the neodymium bromide NdBr3 (Cmcm) was studied in r2SCAN+rVV10, where its rms displacement along one axis at 298 K (Nd) equals 0.109 Å and its rms displacement along one axis at 298 K (Br) equals 0.118 Å.
pyrite-type SiP2 (Pa-3) was studied in PBE0, where its formation energy equals -0.14 eV per atom.
Substitutional ruthenium on the iron site (10-fold site) in iron telluride Fe2Te (P-3m1) (1 in 16) was studied in r²SCAN, where its density of states within about 0.4 eV of the Fermi level equals 0.586 states/eV per atom, its spin polarisation near the Fermi level equals -23.08 %, its net spin moment of the cell equals 43.35 μB and its largest spin moment on one atom equals 2.955 μB.
Al on Si's site next to a vacancy of N in beta-Si3N4 (P63/m) was studied in r²SCAN (remark: at or just beyond a band edge in HSE06), where its transition level above valence band (-2/-3) equals 5.44 eV.
Cu3Nb(PO4)4 (Pm) was studied in r²SCAN, where its calculated whole band gap of the insulating spin equals 0.89 eV.
the potassium erbium osmium oxide K3ErOs2O9 (P-3m1) was studied in r²SCAN (remark: 4f levels left out), where its states at Fermi level with spin-orbit coupling equals 0.24 per eV per atom.
C14H14N4O6 (P-1) (+2.4% uniaxial strain along [010]) was studied in HSE06+BSE, where its binding energy of the lowest direct exciton equals 1.634 eV.
Within r²SCAN, RhGa3 (P42/mnm) is found to have an interband ε2 (3 eV) of 19 and an interband ε2 (5 eV) of 12.
Ba7InSb2O2 (I4/mmm) was studied in r2SCAN+rVV10 (remark: metallic, and in good metals electrons carry most of the heat), where its bulk over shear modulus equals 1.78, its longitudinal sound speed equals 3.50 km/s, its transverse sound speed equals 1.98 km/s, its mean sound speed equals 2.20 km/s, its Debye temperature equals 201 K and its minimum lattice thermal conductivity equals 0.39 W/(m K).
the barium samarium cobalt oxide BaSm2CoO5 (Immm) was studied in r2SCAN+U, where its nearest neighbours (Co–O) equals 1.90 Å, its nearest neighbours (Sm–O) equals 2.32 Å and its nearest neighbours (Ba–O) equals 2.94 Å.
Within r2SCAN+U shifted to the HSE06 gap, Rb3CrV2O8 (P-3m1) is found to have a refractive index at 589 nm (across c) of 1.98 and a refractive index at 589 nm (along c) of 1.97.
Within r²SCAN, Li2SiSe3 (Cmc2_1) is found to have a distance to the next valence band of 0.00 eV.
the W-Fe-Al compound WFe6Al5 (Cmmm) was studied in r²SCAN, where its bulk modulus equals 122 GPa.
Within r²SCAN, a (10-10)-oriented surface of scandium hafnium antimonide Sc3Hf2Sb3 (P6_3/mcm) is found to have a surface energy of 1.21 J/m².
Within r²SCAN, the TiGe2/AlGaAs2(001) interface is found to have an interface energy of 0.90 J/m².
Substitutional thulium on the dysprosium site in rubidium dysprosium sulfide RbDyS2 (R-3m) was studied in r2SCAN+rVV10 with HSE06 band edges (remark: 4f levels left out), where its transition level above valence band (+1/0) equals 0.01 eV and its transition level below conduction band (+1/0) equals 3.19 eV.